First-principles data

When Ca3Zn4Ga4 [Immm] is calculated with DFT-r2SCAN, the 450 nm reflectance is 39 %, the 550 nm reflectance is 61 %, the 633 nm reflectance is 66 % and the 650 nm reflectance is 65 %.
We ran DFT-r2SCAN on Sn<sub>3</sub>Au<sub>4</sub>AgBa<sub>2</sub> [P-4m2, tetragonal] and found that its 450 nm reflectance is 51 %, its 550 nm reflectance is 62 %, its 633 nm reflectance is 57 % and its 650 nm reflectance is 56 %.
We ran DFT-r2SCAN on Zn<sub>3</sub>Ni<sub>2</sub> [P4/mmm, tetragonal] and found that its 450 nm reflectance is 46 %, its 550 nm reflectance is 60 %, its 633 nm reflectance is 63 % and its 650 nm reflectance is 64 %.
When RhLaSr [R-3m, rhombohedral] is calculated with r²SCAN+rVV10, the 450 nm reflectance is 46 %, the 550 nm reflectance is 45 %, the 633 nm reflectance is 44 % and the 650 nm reflectance is 45 %.